Simulation summary

Compound  Symmetry  Method  Result
Ag3ClF5  C2/m  r2SCAN  average Ag Bader charge 1.19 e; average Cl Bader charge -0.34 e; average F Bader charge -0.65 e
C$_8$H$_{11}$Cl$_2$O$_2$PPd  P-1  r2SCAN+rVV10  average Pd Bader charge 0.42 e; average H Bader charge 0.07 e; average C Bader charge -0.01 e; average P Bader charge 2.61 e; average O Bader charge -1.36 e; average Cl Bader charge -0.49 e